DFT results

We ran r²SCAN+rVV10 on BaMnBiF (P4/nmm) and found that its conduction-band density-of-states effective mass is 2.9 m_0, its conduction band effective density of states Nc at room temperature is 1.3e+20 cm^-3, its gap to the next-higher conduction band in the same spin channel is 0.00 eV, its effective mass (holes) is 0.52 m_0, its hole DOS mass mdh is 3.1 m_0 and its effective density of states for holes at room temperature is 1.4e+20 cm^-3.
When In2BAl5N8 (Cm) is calculated with GW (G0W0 from r²SCAN), the calculated band-gap energy is 3.3 eV.